Calculated properties

Compound & Space group & Case & Theory & Remark & Result \\
\hline
C & Fd-3m, cubic & C-vacancy-assisted migration of C-site Al, diamond-cubic, 2- charge state, unpaired electrons: 1 & r2SCAN & The r2SCAN search in the smaller supercell gave a path whose top lies 0.2 eV above this path's highest saddle in that same cell & 3D migration energy barrier E_m 7.24 eV; highest transition state energy for dopant hopping 7.24 eV \\
CaV2O6 & Pmn21 & - & r2SCAN + spin-orbit coupling & - & energy separation of the spin-split valence bands 0.00 meV; CB spin splitting 6 meV \\
GdY17FeGa5O36 & Cm & - & HSE06 & - & calculated E_gap 4.60 eV \\
MgZrPd2Sb2 & I-42d, tetragonal & - & r2SCAN & - & zirconium 4d occupation number per atom 3.0; VBM-referenced center of mass of the occupied Zr 4d partial DOS -2.92 eV; palladium 4d occupation number per atom 9.3; VBM-referenced center of mass of the occupied Pd 4d partial DOS -4.30 eV; antimony 5s occupation number per atom 1.6; VBM-referenced center of mass of the occupied Sb 5s partial DOS -10.27 eV \\
ordered AlP0.25As0.25Sb0.5 & R3m, rhombohedral & applied [1-100]–[11-20] shear of +3.6% & PET-MAD-S 1.6 (machine-learned potential) & - & minimum optical phonon frequency ω_min at the Γ point (imaginary modes negative) 45.63 cm-1 \\
L10 NiPt & P4/mmm & double counting: fixed, kelvin: 600 & r2SCAN+DMFT at 600 K with a fixed double counting & - & magnetic-ion character at the poorer band edge in DMFT, set to 0 if gapless or if a wide band determines the gap 0.00 % \\
Fr3Ag2Br7 & I4/mmm & - & HSE06 & - & calculated E_gap 0.00 eV \\
InP & - & diffusion of interstitial K, zinc-blende, 1+ charge state & RPA+ on HSE06's orbitals & - & energy barrier for migration in three dimensions 1.31 eV \\
CrPt6Cu5 & Immm, orthorhombic & - & r2SCAN & - & D(E_F) 0.58 per eV per atom \\
MgPt2Al2 & Pmmn, orthorhombic & - & r2SCAN & - & perceptual lightness L* 84; a* -1; yellowness (b*) 15; chroma (C*_ab) 15 \\
Mg3Zn3Mn2Mo7ON14 & P3m1, trigonal & - & r2SCAN & - & crystal density 7.15 g/cm^3; ΔE vs. competing phases 20 meV/atom \\
CrHfF6 & I4/mmm, tetragonal & - & r2SCAN+U & - & principal EFG component V_zz at the Cr site -9.13 ×10²¹ V/m²; (V_xx − V_yy)/V_zz at the Cr site 0.00; magnitude of the Cr quadrupole coupling constant 33.1 MHz; highest-frequency Cr NQR line 16.6 MHz; principal EFG component V_zz at the Hf site -16.5 ×10²¹ V/m²; (V_xx − V_yy)/V_zz at the Hf site 0.00 \\